Within PBE+U, Eu3CrC3 (P63/m) is found to have a volume of the unit cell (Z = 2) of 285.9 Å³.

Within HSE, WRu (Pmma) is found to have a volume of the unit cell of 58.25 Å³ and a number of atoms in the cell of 4.

Gd3Mg3HgGa2 intermetallic (P-62m) was studied in r²SCAN, where its volume of the unit cell equals 211.3 Å³ and its number of formula units Z equals 1.

the lanthanum ruthenium silicide LaRu2Si2 (I4/mmm) was studied in GGA-PBE, where its volume of the unit cell (Z = 2) equals 179.7 Å³.

Within r²SCAN, IrSn intermetallic (P-62m) is found to have a volume of the unit cell of 119.2 Å³, a number of formula units Z of 3 and a volume per atom of 19.87 Å³.

scheelite SrWO4 (I41/a) was studied in r2SCAN+rVV10, where its volume of the unit cell (24 atoms) equals 345.6 Å³ and its volume per atom equals 14.40 Å³.

Within r2SCAN+U+rVV10, the rubidium molybdenum chloride RbMoCl3 (C2/c) is found to have a volume of the unit cell of 575.0 Å³ and a number of atoms in the cell of 20.

Within r²SCAN, the magnesium tin sulfide MgSn5S6 (C2/m) is found to have a volume of the unit cell of 574.2 Å³, a number of atoms in the cell of 24 and a volume per atom of 23.92 Å³.